Calculated properties

r2SCAN+rVV10 run on Pd2AuTe4 (C2/m, #12) finished: ρλ along the worst axis = 18.9 ×10⁻¹⁶ Ω m²